AgCu3O2 (R-3m, no. 166), temperature: 300 by derived from AMSET without the carriers' screening of phonons (r²SCAN's bands fitted to HSE06's, with spin-orbit coupling), and from the phonons' Boltzmann equation (r²SCAN+U) -> peak figure of merit with electrons at 600 K for the lattice scaled from 300 K 0.45
pyrochlore La2Hf2O7 (Fd-3m) by optB86b-vdW -> formation energy -3.75 eV per atom
Ba2GdAg5Se6 (C2/m) by r²SCAN+rVV10 shifted to the HSE06 gap -> refractive index at 589 nm (at 25° from a) 2.95, refractive index at 589 nm (along b) 2.99, refractive index at 589 nm (at 29° from c) 3.04
KNa2BiO4 (I-42m) by PET-OMAD-S (machine-learned potential) -> lowest optical phonon at the zone centre (negative if imaginary) 101.3 cm⁻¹
barium hexafluoronickelate(IV) (BaNiF6) (R-3m, no. 166) by r²SCAN+U shifted to the HSE06 gap -> refractive index at long wavelengths 1.72, electronic permittivity 2.97, refractive index at 589 nm 1.77, birefringence at long wavelengths 0.030, birefringence at 589 nm 0.032, Abbe number 23
SrBiO3 (R-3) by DFT-r2SCAN -> reflectance (450 nm) 16 %, reflectance (550 nm) 16 %, reflectance (633 nm) 12 %, reflectance (650 nm) 12 %
Y5Fe2Te2 (Cmcm, no. 63), (001) face, top layer Te, then Y by r²SCAN+rVV10 -> surface energy 0.72 J/m²
Li4(OH)3Cl (P2_1/m, no. 11) by DFT-r2SCAN -> isochoric specific heat at 298 K 1.57 J/(g K)